Computed values

r²SCAN + SOC predicts that In3AlSb4 [I-42m] (remark: The undoped crystal's own electrons and holes change the coefficient by 10 μV/K or more up to 10¹⁸ per cm³ at 600 K and up to 10¹⁹ at 900 K, and the second set's often at heavier doping and lower temperature too. Those values, of which some even have their sign reversed, hang on the gap, and on giving electrons and holes the same relaxation time. r2SCAN usually makes a gap too narrow. HSE06 gives these bands a gap of 0.64 eV) has a undoped carriers of each sign (300 K) of 6e+14 per cm³, a undoped carriers of each sign (600 K) of 9.1e+16 per cm³ and a undoped carriers of each sign (900 K) of 8.2e+17 per cm³.
r²SCAN gives Mg4NiSn [Immm] a volume of 20.4 Å³/atom.
r²SCAN+rVV10 gives Ba2CaSnS4 [P2/m] an energy above hull of 99 meV/atom, a cohesive energy of 4.70 eV/atom, a density of 4.16 g/cm³ and a formation energy with spin-orbit coupling of -1.897 eV/atom.
r²SCAN+rVV10 with HSE06 band edges predicts that the TiS2/GeS monolayer contact (remark: this method failed a lab check: a barrier's change between two contacts, against spectra) has an electron barrier of 2.15 eV and a hole barrier of 0.249 eV.
r²SCAN gives Hf5Rh4Pd [P4/mmm] an absorption of a small sphere in water (400 to 700 nm) of 24 μm²/μm³ and an absorption of a small sphere in water (700 to 1350 nm) of 5.2 μm²/μm³.
r²SCAN predicts that Nb3WMo [C2/m] has a shear modulus of 65.3 GPa, a Young's modulus of 178 GPa, a Poisson ratio of 0.36, a density of 10.9 g/cm³, a hydrostatic bulk modulus of 219 GPa and a universal anisotropy index of 1.2.
r²SCAN gives AgCrTeO6 [Cc] an elastic constant (C11) of 272 GPa, an elastic constant (C12) of 117 GPa, an elastic constant (C13) of 56.0 GPa, an elastic constant (C22) of 242 GPa, an elastic constant (C23) of 48.9 GPa and an elastic constant (C33) of 111 GPa.
PBEsol gives MnFe3P4 [Pmm2] (remark: without LO-TO splitting) a highest zone-center phonon frequency of 406 cm-1.